Computed values

* rhombohedral Co4Mn3Ge (space group R-3m, no. 166): r²SCAN shear modulus 116 GPa, Young's modulus 293 GPa
* orthorhombic Si6P (space group Pnma, no. 62): r²SCAN shear modulus 36 GPa, Young's modulus 96 GPa
* tetragonal AuAg4F (space group P4/mmm, no. 123): r²SCAN shear modulus 13.8 GPa, Young's modulus 39.6 GPa, Poisson ratio 0.44, density 11.2 g/cm³, hydrostatic bulk modulus 110 GPa, universal anisotropy index 4.1
* rhombohedral NbIr3Ba4O12 (space group R-3m, no. 166): r²SCAN shear modulus 55.4 GPa, Young's modulus 148 GPa, Poisson ratio 0.33, density 8.48 g/cm³, hydrostatic bulk modulus 145 GPa, universal anisotropy index 0.55
* ScSe (space group P63/mmc): r²SCAN shear modulus 52.6 GPa, Young's modulus 131 GPa, Poisson ratio 0.25, density 4.98 g/cm³, hydrostatic bulk modulus 85.3 GPa, universal anisotropy index 0.62
* Ba2SrYSe4 (space group P2/m): r2SCAN+rVV10 shear modulus 30.9 GPa, Young's modulus 77.3 GPa, Poisson ratio 0.25, density 5.19 g/cm³, hydrostatic bulk modulus 51.9 GPa, universal anisotropy index 1.3
* MgZrSb (space group I4/mmm): r²SCAN shear modulus 38.8 GPa, Young's modulus 98.6 GPa, Poisson ratio 0.27, density 5.59 g/cm³, hydrostatic bulk modulus 70.8 GPa, universal anisotropy index 0.40
* Sc2TiN3 (space group P-3m1): r²SCAN shear modulus 187 GPa, Young's modulus 444 GPa
* tetragonal Al3PdLa (space group I4mm, no. 107): r²SCAN shear modulus 46.8 GPa, Young's modulus 120 GPa, Poisson ratio 0.28, density 5.30 g/cm³, hydrostatic bulk modulus 90.3 GPa, universal anisotropy index 0.14
* orthorhombic Zn3Rb2S4 (space group Ibam, no. 72): r2SCAN+rVV10 shear modulus 19 GPa, Young's modulus 49 GPa
* monoclinic Ta2HfScC4 (space group P2/m, no. 10): r²SCAN shear modulus 213 GPa, Young's modulus 506 GPa, Poisson ratio 0.19, density 11.2 g/cm³, hydrostatic bulk modulus 271 GPa, universal anisotropy index 0.02
* trigonal Zn2CaN2 (space group P-3m1, no. 164): r²SCAN shear modulus 90.2 GPa, Young's modulus 221 GPa, Poisson ratio 0.23, density 5.39 g/cm³, hydrostatic bulk modulus 135 GPa, universal anisotropy index 0.14
* trigonal ordered Hf0.25Ti0.75Mn2 (space group P3m1, no. 156): r²SCAN shear modulus 91.9 GPa, Young's modulus 204 GPa, Poisson ratio 0.11, density 7.20 g/cm³, hydrostatic bulk modulus 87.7 GPa, universal anisotropy index 0.02
* monoclinic calcium metavanadate (space group C2/c, no. 15): r2SCAN+U shear modulus 19 GPa, Young's modulus 49 GPa
* Sr2Pd9Al16 (space group Immm): r²SCAN shear modulus 51.9 GPa, Young's modulus 135 GPa, Poisson ratio 0.30, density 5.67 g/cm³, hydrostatic bulk modulus 108 GPa, universal anisotropy index 0.23
* monoclinic AlZnIrCa (space group C2/m, no. 12): r²SCAN shear modulus 30.8 GPa, Young's modulus 78.3 GPa, Poisson ratio 0.27, density 6.87 g/cm³, hydrostatic bulk modulus 55.2 GPa, universal anisotropy index 0.42
* monoclinic Ca4SbBr5 (space group C2/m, no. 12): r2SCAN+rVV10 shear modulus 13 GPa, Young's modulus 34 GPa
* hexagonal Ni12Ca2Si7 (space group P-6, no. 174): r²SCAN shear modulus 47.3 GPa, Young's modulus 129 GPa, Poisson ratio 0.37, density 6.15 g/cm³, hydrostatic bulk modulus 162 GPa, universal anisotropy index 0.77
* orthorhombic HgCu2GeTe2S2 (space group Fmm2, no. 42): r²SCAN shear modulus 21.6 GPa, Young's modulus 57.7 GPa, Poisson ratio 0.33, density 6.18 g/cm³, hydrostatic bulk modulus 57.9 GPa
* orthorhombic FeCe2O5 (space group Pnma, no. 62): r²SCAN shear modulus 55 GPa, Young's modulus 147 GPa
* trigonal CrTiAs2 (space group P-3m1, no. 164): r²SCAN shear modulus 70.6 GPa, Young's modulus 173 GPa, Poisson ratio 0.23, density 6.08 g/cm³, hydrostatic bulk modulus 106 GPa, universal anisotropy index 0.71
* Ni15Al4Sb (space group P4/mmm): r²SCAN shear modulus 100 GPa, Young's modulus 257 GPa, Poisson ratio 0.28, density 8.17 g/cm³, hydrostatic bulk modulus 199 GPa, universal anisotropy index 0.80
* orthorhombic MnNiO2 (space group Pnnm, no. 58): r2SCAN+U shear modulus 70 GPa, Young's modulus 185 GPa
* monoclinic Sn3RhLa3 (space group C2/m, no. 12): r²SCAN shear modulus 27.4 GPa, Young's modulus 72.4 GPa, Poisson ratio 0.32, density 7.24 g/cm³, hydrostatic bulk modulus 67.5 GPa, universal anisotropy index 0.38